Simulation summary

Calculations on electrons in BaZnOTe (space group P63mc) with r²SCAN with spin–orbit coupling yield a Seebeck coefficient at 300 K and a carrier concentration of 1e+18 cm⁻³ of -342 μV/K, a Seebeck coefficient at 300 K and a carrier concentration of 1e+19 cm⁻³ of -176 μV/K, a Seebeck coefficient at 300 K and a carrier concentration of 1e+20 cm⁻³ of -71 μV/K and a Seebeck coefficient at 300 K and a carrier concentration of 1e+21 cm⁻³ of -40 μV/K.
Calculations on free holes in Mg3[BPO4(OH)3]2·6H2O (space group #2) with HSE06 with spin–orbit coupling (remark: The holes are so heavy that they may hop rather than move in bands, which the calculation assumes) yield a Seebeck coefficient at 300 K and a carrier concentration of 1e+18 cm⁻³ of 747 μV/K, a Seebeck coefficient at 300 K and a carrier concentration of 1e+19 cm⁻³ of 548 μV/K, a Seebeck coefficient at 300 K and a carrier concentration of 1e+20 cm⁻³ of 351 μV/K and a Seebeck coefficient at 300 K and a carrier concentration of 1e+21 cm⁻³ of 158 μV/K.
Calculations on free holes in BiInSeS2 (space group #11) with HSE06 with spin–orbit coupling yield a Seebeck coefficient at 300 K and a carrier concentration of 1e+18 cm⁻³ of 685 μV/K, a Seebeck coefficient at 300 K and a carrier concentration of 1e+19 cm⁻³ of 487 μV/K, a Seebeck coefficient at 300 K and a carrier concentration of 1e+20 cm⁻³ of 290 μV/K and a Seebeck coefficient at 300 K and a carrier concentration of 1e+21 cm⁻³ of 104 μV/K.
With r²SCAN with spin–orbit coupling, we obtain for electrons in Bi3(TeO6)(BO3) (space group P63) a Seebeck coefficient at 300 K and a carrier concentration of 1e+18 cm⁻³ of -512 μV/K, a Seebeck coefficient at 300 K and a carrier concentration of 1e+19 cm⁻³ of -316 μV/K, a Seebeck coefficient at 300 K and a carrier concentration of 1e+20 cm⁻³ of -137 μV/K and a Seebeck coefficient at 300 K and a carrier concentration of 1e+21 cm⁻³ of -24 μV/K.
With HSE06 with spin–orbit coupling, we obtain for free holes in SnGeS3 (space group #14) a Seebeck coefficient at 300 K and a carrier concentration of 1e+18 cm⁻³ of 461 μV/K, a Seebeck coefficient at 300 K and a carrier concentration of 1e+19 cm⁻³ of 266 μV/K, a Seebeck coefficient at 300 K and a carrier concentration of 1e+20 cm⁻³ of 101 μV/K and a Seebeck coefficient at 300 K and a carrier concentration of 1e+21 cm⁻³ of 43 μV/K.
Calculations on n-type conduction in Cu2SnSeS2 (space group #36) with r²SCAN with spin–orbit coupling (remark: The undoped crystal's own electrons and holes change the coefficient by 10 μV/K or more up to 10¹⁸ per cm³ at 300 K, up to 10¹⁹ at 600 K and up to 10²⁰ at 900 K, and the second set's often at heavier doping and lower temperature too. Those values hang on the gap, and on giving electrons and holes the same relaxation time. r2SCAN usually makes a gap too narrow. HSE06 gives these bands a gap of 0.60 eV) yield a Seebeck coefficient at 300 K and a carrier concentration of 1e+18 cm⁻³ of -70 μV/K, a Seebeck coefficient at 300 K and a carrier concentration of 1e+19 cm⁻³ of -62 μV/K and a Seebeck coefficient at 300 K and a carrier concentration of 1e+20 cm⁻³ of -66 μV/K.
Calculations on free holes in Ba2Sc2O5 (space group #123) with r²SCAN with spin–orbit coupling yield a Seebeck coefficient at 300 K and a carrier concentration of 1e+18 cm⁻³ of 599 μV/K, a Seebeck coefficient at 300 K and a carrier concentration of 1e+19 cm⁻³ of 401 μV/K, a Seebeck coefficient at 300 K and a carrier concentration of 1e+20 cm⁻³ of 208 μV/K and a Seebeck coefficient at 300 K and a carrier concentration of 1e+21 cm⁻³ of 83 μV/K.
With r²SCAN with spin–orbit coupling, we obtain for free holes in double perovskite Ca2ScNbO6 (remark: The holes are so heavy that they may hop rather than move in bands, which the calculation assumes) a Seebeck coefficient at 300 K and a carrier concentration of 1e+18 cm⁻³ of 788 μV/K, a Seebeck coefficient at 300 K and a carrier concentration of 1e+19 cm⁻³ of 590 μV/K, a Seebeck coefficient at 300 K and a carrier concentration of 1e+20 cm⁻³ of 395 μV/K and a Seebeck coefficient at 300 K and a carrier concentration of 1e+21 cm⁻³ of 213 μV/K.
With HSE06 with spin–orbit coupling, we obtain for holes in RbAu3Se2 (space group P-3m1) a Seebeck coefficient at 300 K and a carrier concentration of 1e+18 cm⁻³ of 422 μV/K, a Seebeck coefficient at 300 K and a carrier concentration of 1e+19 cm⁻³ of 238 μV/K, a Seebeck coefficient at 300 K and a carrier concentration of 1e+20 cm⁻³ of 110 μV/K and a Seebeck coefficient at 300 K and a carrier concentration of 1e+21 cm⁻³ of 30 μV/K.
With HSE06 with spin–orbit coupling, we obtain for free holes in Bi3ScS6 (space group #148) a Seebeck coefficient at 300 K and a carrier concentration of 1e+18 cm⁻³ of 675 μV/K, a Seebeck coefficient at 300 K and a carrier concentration of 1e+19 cm⁻³ of 477 μV/K, a Seebeck coefficient at 300 K and a carrier concentration of 1e+20 cm⁻³ of 280 μV/K and a Seebeck coefficient at 300 K and a carrier concentration of 1e+21 cm⁻³ of 93 μV/K.
Calculations on n-type conduction in Bi2MgSe4 (space group #166) with r²SCAN with spin–orbit coupling (remark: The undoped crystal's own electrons and holes change the coefficient by 10 μV/K or more up to 10¹⁸ per cm³ at 600 K and up to 10¹⁹ at 900 K, and the second set's often at heavier doping and lower temperature too. Those values hang on the gap, and on giving electrons and holes the same relaxation time. r2SCAN usually makes a gap too narrow. HSE06 gives these bands a gap of 0.51 eV) yield a Seebeck coefficient at 300 K and a carrier concentration of 1e+18 cm⁻³ of -290 μV/K, a Seebeck coefficient at 300 K and a carrier concentration of 1e+19 cm⁻³ of -125 μV/K and a Seebeck coefficient at 300 K and a carrier concentration of 1e+20 cm⁻³ of -37 μV/K.
Calculations on free holes in antimonselite (antimony triselenide) with r²SCAN with spin–orbit coupling (remark: The undoped crystal's own electrons and holes change the coefficient by 10 μV/K or more up to 10¹⁸ per cm³ at 900 K, and the second set's often at heavier doping and lower temperature too. Those values hang on the gap, and on giving electrons and holes the same relaxation time. r2SCAN usually makes a gap too narrow. HSE06 gives these bands a gap of 1.31 eV) yield a Seebeck coefficient at 300 K and a carrier concentration of 1e+18 cm⁻³ of 586 μV/K, a Seebeck coefficient at 300 K and a carrier concentration of 1e+19 cm⁻³ of 388 μV/K, a Seebeck coefficient at 300 K and a carrier concentration of 1e+20 cm⁻³ of 190 μV/K and a Seebeck coefficient at 300 K and a carrier concentration of 1e+21 cm⁻³ of 38 μV/K.
Calculations on holes in La2HfO5 (space group Pnma) with r²SCAN with spin–orbit coupling yield a Seebeck coefficient at 300 K and a carrier concentration of 1e+18 cm⁻³ of 722 μV/K, a Seebeck coefficient at 300 K and a carrier concentration of 1e+19 cm⁻³ of 524 μV/K, a Seebeck coefficient at 300 K and a carrier concentration of 1e+20 cm⁻³ of 326 μV/K and a Seebeck coefficient at 300 K and a carrier concentration of 1e+21 cm⁻³ of 133 μV/K.
Calculations on free holes in ordered Ge0.125Si0.875 (space group #215) with HSE06 with spin–orbit coupling yield a Seebeck coefficient at 300 K and a carrier concentration of 1e+18 cm⁻³ of 482 μV/K, a Seebeck coefficient at 300 K and a carrier concentration of 1e+19 cm⁻³ of 291 μV/K, a Seebeck coefficient at 300 K and a carrier concentration of 1e+20 cm⁻³ of 132 μV/K and a Seebeck coefficient at 300 K and a carrier concentration of 1e+21 cm⁻³ of 34 μV/K.
Calculations on holes in ScAl2F9 (space group P-3m1) with r²SCAN with spin–orbit coupling yield a Seebeck coefficient at 300 K and a carrier concentration of 1e+18 cm⁻³ of 810 μV/K, a Seebeck coefficient at 300 K and a carrier concentration of 1e+19 cm⁻³ of 612 μV/K, a Seebeck coefficient at 300 K and a carrier concentration of 1e+20 cm⁻³ of 414 μV/K and a Seebeck coefficient at 300 K and a carrier concentration of 1e+21 cm⁻³ of 216 μV/K.
Calculations on holes in Ag2Sc2TiS6 (space group P-31m) with HSE06 with spin–orbit coupling yield a Seebeck coefficient at 300 K and a carrier concentration of 1e+18 cm⁻³ of 447 μV/K, a Seebeck coefficient at 300 K and a carrier concentration of 1e+19 cm⁻³ of 262 μV/K, a Seebeck coefficient at 300 K and a carrier concentration of 1e+20 cm⁻³ of 127 μV/K and a Seebeck coefficient at 300 K and a carrier concentration of 1e+21 cm⁻³ of 69 μV/K.
With r²SCAN with spin–orbit coupling, we obtain for holes in PON (space group Cc) a Seebeck coefficient at 300 K and a carrier concentration of 1e+18 cm⁻³ of 577 μV/K, a Seebeck coefficient at 300 K and a carrier concentration of 1e+19 cm⁻³ of 380 μV/K, a Seebeck coefficient at 300 K and a carrier concentration of 1e+20 cm⁻³ of 194 μV/K and a Seebeck coefficient at 300 K and a carrier concentration of 1e+21 cm⁻³ of 83 μV/K.
Calculations on n-type conduction in Ag3SbS4 (space group #31) with r²SCAN with spin–orbit coupling (remark: The undoped crystal's own electrons and holes change the coefficient by 10 μV/K or more up to 10¹⁸ per cm³ at 900 K, and the second set's often at heavier doping and lower temperature too. Those values hang on the gap, and on giving electrons and holes the same relaxation time. r2SCAN usually makes a gap too narrow. HSE06 gives these bands a gap of 1.20 eV) yield a Seebeck coefficient at 300 K and a carrier concentration of 1e+18 cm⁻³ of -236 μV/K, a Seebeck coefficient at 300 K and a carrier concentration of 1e+19 cm⁻³ of -88 μV/K and a Seebeck coefficient at 300 K and a carrier concentration of 1e+20 cm⁻³ of -28 μV/K.
Calculations on n-type conduction in Ag5BiSe4 (space group #71) with r²SCAN with spin–orbit coupling (remark: The undoped crystal's own electrons and holes change the coefficient by 10 μV/K or more up to 10¹⁹ per cm³ at 300 K, up to 10²⁰ at 600 K and up to 10²⁰ at 900 K, and the second set's often at heavier doping and lower temperature too. Those values hang on the gap, and on giving electrons and holes the same relaxation time. r2SCAN usually makes a gap too narrow. HSE06 gives these bands a gap of 0.43 eV) yield a Seebeck coefficient at 300 K and a carrier concentration of 1e+18 cm⁻³ of -36 μV/K, a Seebeck coefficient at 300 K and a carrier concentration of 1e+19 cm⁻³ of -156 μV/K, a Seebeck coefficient at 300 K and a carrier concentration of 1e+20 cm⁻³ of -87 μV/K and a Seebeck coefficient at 300 K and a carrier concentration of 1e+21 cm⁻³ of -41 μV/K.
With HSE06, we obtain for n-type conduction in TlSmS2 (space group #166) a Seebeck coefficient at 300 K and a carrier concentration of 1e+18 cm⁻³ of -640 μV/K, a Seebeck coefficient at 300 K and a carrier concentration of 1e+19 cm⁻³ of -442 μV/K, a Seebeck coefficient at 300 K and a carrier concentration of 1e+20 cm⁻³ of -249 μV/K and a Seebeck coefficient at 300 K and a carrier concentration of 1e+21 cm⁻³ of -83 μV/K.
Calculations on electrons in Zn2Si2AsP3 (space group C2) with r²SCAN with spin–orbit coupling yield a Seebeck coefficient at 300 K and a carrier concentration of 1e+18 cm⁻³ of -479 μV/K, a Seebeck coefficient at 300 K and a carrier concentration of 1e+19 cm⁻³ of -286 μV/K, a Seebeck coefficient at 300 K and a carrier concentration of 1e+20 cm⁻³ of -123 μV/K and a Seebeck coefficient at 300 K and a carrier concentration of 1e+21 cm⁻³ of -34 μV/K.
With HSE06 with spin–orbit coupling, we obtain for n-type conduction in cubic Ba2BiSbO6 a Seebeck coefficient at 300 K and a carrier concentration of 1e+18 cm⁻³ of -481 μV/K, a Seebeck coefficient at 300 K and a carrier concentration of 1e+19 cm⁻³ of -286 μV/K, a Seebeck coefficient at 300 K and a carrier concentration of 1e+20 cm⁻³ of -117 μV/K and a Seebeck coefficient at 300 K and a carrier concentration of 1e+21 cm⁻³ of -35 μV/K.
With r²SCAN with spin–orbit coupling, we obtain for electrons in Ba2GeS4 (space group Pnma) a Seebeck coefficient at 300 K and a carrier concentration of 1e+18 cm⁻³ of -492 μV/K, a Seebeck coefficient at 300 K and a carrier concentration of 1e+19 cm⁻³ of -298 μV/K, a Seebeck coefficient at 300 K and a carrier concentration of 1e+20 cm⁻³ of -131 μV/K and a Seebeck coefficient at 300 K and a carrier concentration of 1e+21 cm⁻³ of -31 μV/K.
With r²SCAN with spin–orbit coupling, we obtain for n-type conduction in RuB2 (ruthenium diboride) (space group #59) (remark: The undoped crystal's own electrons and holes change the coefficient by 10 μV/K or more up to 10²¹ per cm³ at 300 K, up to 10²¹ at 600 K and up to 10²¹ at 900 K, and the second set's often at heavier doping and lower temperature too. Those values hang on the overlap, and on giving electrons and holes the same relaxation time. r2SCAN can close a real gap. HSE06 gives these bands no gap) a Seebeck coefficient at 300 K and a carrier concentration of 1e+18 cm⁻³ of 0 μV/K, a Seebeck coefficient at 300 K and a carrier concentration of 1e+19 cm⁻³ of 0 μV/K, a Seebeck coefficient at 300 K and a carrier concentration of 1e+20 cm⁻³ of 0 μV/K and a Seebeck coefficient at 300 K and a carrier concentration of 1e+21 cm⁻³ of -2 μV/K.